With r²SCAN+rVV10, we obtain for tetragonal Ca8SbAs5 [I-4] an elastic constant (C16) of -7.9 GPa.
With r²SCAN, we obtain for monoclinic SrPb2PtO6 [P2_1/c] a nearest neighbours (Pt–O) of 1.98 Å, a nearest neighbours (Pb–O) of 2.32 Å and a nearest neighbours (Sr–O) of 2.41 Å.
Calculations on Sc4SiTe [C2/c] with r²SCAN yield a field gradient Vzz (Si) of 4.69 ×10²¹ V/m², a field gradient's asymmetry (Si) of 0.03, a field gradient Vzz (Te) of -7.90 ×10²¹ V/m² and a field gradient's asymmetry (Te) of 0.59.
Calculations on Ta4CP [C2/m] with SevenNet-0 (machine-learned potential) (remark: doubtful: it relaxed to a cell whose proportions differ from the given one's by over 8%) yield a lowest optical phonon at the zone centre (negative if imaginary) of 51.23 cm⁻¹.
With r²SCAN on a learned potential's paths, we obtain for Cu_i diffusion in monoclinic Cu2CdSiTeSe3 [Cm] (ion charge: 1, path: the easiest) a migration barrier of 0.13 eV.
With r²SCAN, we obtain for orthorhombic In8GaSn2 [Immm] a resistivity times mean free path along worst axis of 13.3 ×10⁻¹⁶ Ω m².
Calculations on orthorhombic MgCoBO4 [Pnma] with r²SCAN+U yield a mean electron mass of 3.20 m_e.
With r²SCAN with spin–orbit coupling, we obtain for valence-band holes in monoclinic KH4C2PO6 [P2_1] (remark: The holes are so heavy that they may hop rather than move in bands, which the calculation assumes) a highest power factor over relaxation time (300 K) of 4.2 ×10¹⁰ W/(m K² s), a highest power factor over relaxation time (600 K) of 3.5 ×10¹⁰ W/(m K² s) and a highest power factor over relaxation time (900 K) of 3.0 ×10¹⁰ W/(m K² s).
With r²SCAN, we obtain for orthorhombic Mg2VN3 [Cmc2_1] a density of 3.27 g/cm³, an energy above competing phases of -113 meV/atom and a cohesive energy of 4.90 eV/atom.
Calculations on the hexagonal Cs3Cr2Br9 (0001) surface [P6_3/mmc] (terminated by Cs over 3 Br, from the bulk band edges) with r²SCAN+U+rVV10 yield a surface ionization energy of 6.36 eV.
With r²SCAN, we obtain for tetragonal ZnOs2O6 [P4_2/mnm] a largest spin moment within a sphere of 1.02 μB and a best other order less best altermagnet of -27 meV per magnetic atom.
Calculations on hexagonal Nd2NiSb2 [P6_3mc] with r²SCAN+rVV10 yield a volume of 26.2 Å³/atom.
Calculations on RhPtCuGa [F-43m] with r²SCAN yield a states at Fermi level with spin-orbit coupling of 0.33 per eV per atom.
With HSE06, we obtain for O vacancy in orthorhombic-I HfO2 [Pbca] (site 8c at 0.0 0.02 0.74) (remark: further charges may be stable) a transition level above valence band (-1/-2) of 5.77 eV and a transition level below conduction band (-1/-2) of 0.20 eV.
Calculations on gallium at the titanium position (GaTi) in rhombohedral BaTiF6 [R-3m] with r²SCAN with HSE06 band edges (remark: further charges may be stable) yield an emission width at 300 K (electron capture at charge 0) of 0.96 eV.
Calculations on LaGaF6 [Fm-3m] with r²SCAN yield an energy of formation of -3.62 eV/atom.
With r²SCAN, we obtain for Sc5Hf [Amm2] a states at the Fermi level per eV per atom of its element (Sc 3d) of 0.88 and a states at the Fermi level per eV per atom of its element (Hf 5d) of 1.22.
With HSE06, we obtain for Ca3ZrSe4 [P3m1] a computed least direct gap of 0.87 eV and a computed band gap with spin-orbit coupling of 0.45 eV.
With r²SCAN, we obtain for tetragonal Sr2Pt4Al3Si [P-4m2] a resistivity times mean free path along worst axis of 34.8 ×10⁻¹⁶ Ω m².
Calculations on In5Ga3Te4Se4 [Cm] with r²SCAN+D3(BJ) yield a lattice constant a of 12.92 Å, a lattice constant b of 4.127 Å, a lattice constant c of 17.67 Å, a density of 5.682 g/cm³, a mean distance to the nearest neighbour of 2.639 Å and a β of the conventional cell of 93.42 °.
As measured, unstrained CuCN (orthorhombic, C2221) has a refractive index of 2.07 (at 589 nm, greatest principal value). Calculations on rhombohedral CuCN [R3m] (on the lattice of AgCN) with G0W0+BSE yield a binding energy of the lowest direct exciton of 1.478 eV, an energy of the lowest bright exciton of 3.501 eV and a refractive index at 589 nm with excitons of 1.934.
With HSE06, we obtain for cubic NaEuAlH6 [F-43m] a computed least direct gap of 2.01 eV.
With r²SCAN, we obtain for orthorhombic Y2Ru2Ir3B4 [Fmmm] a shear modulus of 107 GPa, a Young's modulus of 276 GPa, a Poisson ratio of 0.29, a density of 11 g/cm³, a hydrostatic bulk modulus of 220 GPa and a universal anisotropy index of 0.13.
With PBEsol, we obtain for orthorhombic Al2ZrO5 [Cmcm] a lowest optical phonon at the zone centre (negative if imaginary) of 68.89 cm⁻¹, a mean electronic relative permittivity of 3.705 and a long-wavelength refractive index (mean over directions) of 1.925.
With r²SCAN, we obtain for trigonal BaYNi2P2 [P-3m1] a volume of 19.3 Å³/atom.
With LAK, we obtain for orthorhombic ScIn2GaN4 [Cmmm] a computed smallest direct gap of 1.815 eV.
With r²SCAN with spin–orbit coupling, we obtain for valence-band holes in triclinic ZnAl2TeSe3 [P1] a Seebeck coefficient at 300 K (doping 1e+18 per cm³) of 567 μV/K, a Seebeck coefficient at 300 K (doping 1e+19 per cm³) of 374 μV/K, a Seebeck coefficient at 300 K (doping 1e+20 per cm³) of 206 μV/K and a Seebeck coefficient at 300 K (doping 1e+21 per cm³) of 68 μV/K.
Calculations on orthorhombic CdSnPAs [I2_12_12_1] with PET-MAD-S 1.6+D3(BJ) (machine-learned potential) yield a volume of 26.4 Å³/atom.
With r²SCAN, we obtain for the 193Ir Mössbauer spectrum of Ba3TiIr2O9 [P63/mmc] an isomer shift against Ir metal (Ir) of -1.01 mm/s.
Calculations on negative charge carriers (e⁻) in tetragonal Sr2ZnGe2O7 [P-42_1m] with r²SCAN with spin–orbit coupling yield a Seebeck coefficient at 300 K (doping 1e+18 per cm³) of -376 μV/K, a Seebeck coefficient at 300 K (doping 1e+19 per cm³) of -188 μV/K and a Seebeck coefficient at 300 K (doping 1e+20 per cm³) of -56 μV/K.
With r²SCAN, we obtain for Ca4GeSi [R-3m] a highest mode slope of 8.6 cm-1/GPa, a highest mode Gruneisen parameter of 1.40, a least Gruneisen parameter of modes from 50 cm-1 of 0.3 and a bulk modulus of 39 GPa.
Calculations on a BiOBr (001)/SrCN2 (11-20) stack with r²SCAN+rVV10 with HSE06 band edges yield a valence offset (film less substrate) of -2.67 eV.